r²SCAN gives Ca3V2O7 (Cmc2_1) (remark: the magnetic order is undecided) a total magnetic moment per formula unit of 2.00 μB.

LDA gives Mn2ZnAl (P4/mmm) (remark: other calculations of this phase find no net moment) a total magnetic moment per formula unit of 5.28 μB.

HSE06 predicts that Co3Ni3Cd2N2 (P4mm) (remark: another spin order may be lower) has a total magnetic moment per formula unit of 4.75 μB.

r²SCAN gives Y3Ag4 (I4/mmm) a total magnetic moment per formula unit of 0.00 μB.

r²SCAN predicts that Er2Rh3SiH2 (Cm) (remark: 4f moments left out) has a total magnetic moment per formula unit of 0.00 μB.

r2SCAN+rVV10 gives UOTe (P4/nmm) a total magnetic moment per formula unit of 2.03 μB.

r²SCAN gives EuCu3Se3 (R-3) a total magnetic moment per formula unit of 6.31 μB.

r²SCAN predicts that Rb2CaWO2(PO4)2 (C2) has a total magnetic moment per formula unit of 0.00 μB.

r2SCAN+SOC gives Mn3FeB4 (Pm) a total magnetic moment per formula unit of 8.25 μB.

r2SCAN+rVV10 predicts that CuAlI4 (I-4) has a total magnetic moment per formula unit of 0.00 μB.

r²SCAN gives Ba3Gd2O7 (I4/mmm) a total magnetic moment per formula unit of 12.0 μB.

r²SCAN predicts that Co3InN (Pm-3m) has a total magnetic moment per formula unit of 3.23 μB.